DFT results

Within r2SCAN, monoclinic Cu2Fe5Ni5 (C2/m) is found to have an energy above hull of 69 meV/atom, a cohesive energy of 4.55 eV/atom, a states at Fermi level of 0.64 per eV per atom, an unenhanced Sommerfeld coefficient of 18.2 mJ/(mol K²) and a density of 8.60 g/cm³.